DFT results

compound; symmetry; method; remark; result
ordered In0.25Ga0.75Sb; No. 38; DFT (r2SCAN); -; "unit cell volume 487.4 Å³; number of atoms in the cell 16; volume per atom 30.46 Å³"
ordered In0.5Al0.5P; No. 216; r²SCAN+rVV10; -; "unit cell volume (64 atoms) 1462 Å³; volume per atom 22.85 Å³"
Ag3CsO32Ta12; No. 16; hybrid DFT (HSE06); -; "unit cell volume (48 atoms) 536.6 Å³; volume per atom 11.18 Å³"
CsEuMo2O8; No. 49; DFT (r2SCAN); -; unit cell volume (24 atoms) 395.5 Å³
BiCl6K2Li; No. 146; SevenNet-0+D3(BJ) (machine-learned potential); doubtful; unit cell volume (hexagonal axes, 30 atoms) 813.8 Å³
Na3AgCl3Br; Pm-3m; AM05; -; unit cell volume (8 atoms) 183.8 Å³
MgPbS2; No. 12; MS1; -; "unit cell volume 533.2 Å³; number of atoms in the cell 24"
CGa2Ni2Y; No. 123; MACE-MPA-0 (machine-learned potential); -; "unit cell volume 84.18 Å³; number of formula units Z 1"
La2NiO6V; No. 148; DFT-PBEsol; not the ground state; "unit cell volume (hexagonal axes, Z = 3) 345.5 Å³; volume per atom 11.52 Å³"
Bi2GeTe4; No. 166; rev-vdW-DF2; -; "unit cell volume (hexagonal axes) 682.6 Å³; number of atoms in the cell 21; volume per atom 32.50 Å³"
CoMnPRu; No. 129; DFT (r2SCAN); -; "unit cell volume 94.56 Å³; number of formula units Z 2"
YPbPI2; P-6m2; rVV10; -; "unit cell volume (Z = 1) 212.0 Å³; volume per atom 42.41 Å³"
AuNaTe2; No. 12; WC; doubtful: it relaxed to a cell whose proportions differ from the given one's by over 8%; unit cell volume (Z = 2) 248.2 Å³
wurtzite SiGe; P63mc; DFT-PBEsol; -; "unit cell volume (4 atoms) 85.69 Å³; volume per atom 21.42 Å³"
Rb2AgCuF6; Fm-3m; hybrid DFT (HSE06); -; "unit cell volume 638.0 Å³; number of atoms in the cell 40"
CsRbK2OI2; I4mm; DFT (r2SCAN); -; "unit cell volume 544.6 Å³; number of formula units Z 2"
TaTi2Ni3Al18; C2; EAM (force field); -; "unit cell volume 770.8 Å³; number of atoms in the cell 48; volume per atom 16.06 Å³"
OSZn2; No. 115; DFT (LDA); -; unit cell volume (Z = 1) 59.06 Å³
CdLaSn; No. 194; hybrid DFT (HSE06); -; "unit cell volume 166.4 Å³; number of formula units Z 2; volume per atom 27.74 Å³"
Ta4Nb; P-1; DFT-PBEsol; -; unit cell volume (5 atoms) 88.22 Å³
O2Tl3Y2; No. 139; r²SCAN+rVV10; -; unit cell volume (14 atoms) 297.1 Å³
PrN; Fm-3m; DFT (r2SCAN); -; "unit cell volume 128.9 Å³; number of formula units Z 4; volume per atom 16.11 Å³"
Co2MoNb3; No. 42; PET-OMat-S (machine-learned potential); -; "unit cell volume 366.3 Å³; number of formula units Z 4; volume per atom 15.26 Å³"
MgZr2O5; P21/c; r²SCAN+rVV10; -; unit cell volume (Z = 8) 707.2 Å³
CdPbSSe; No. 160; DFT-PBE; -; unit cell volume (hexagonal axes, 12 atoms) 387.1 Å³
KLa2NaO8V2; No. 99; DFT (r2SCAN); -; "unit cell volume 188.3 Å³; number of formula units Z 1"
Hf3N6Nb2Zr; No. 164; WC; -; "unit cell volume 135.1 Å³; number of formula units Z 1"
PdPtSr6; No. 225; DFT-PBE; -; "unit cell volume 1757 Å³; number of atoms in the cell 32"
K2ZnTe2; Ibam; r²SCAN+rVV10; -; "unit cell volume 694.4 Å³; number of formula units Z 4"
BaF10Se2; No. 15; r²SCAN+rVV10; -; "unit cell volume 723.3 Å³; number of atoms in the cell 52; volume per atom 13.91 Å³"
CuV2; No. 69; DFT (r2SCAN); -; "unit cell volume 151.8 Å³; number of atoms in the cell 12; volume per atom 12.65 Å³"
Br4GeMn; No. 12; r²SCAN+U+rVV10; -; "unit cell volume (Z = 2) 337.2 Å³; volume per atom 28.10 Å³"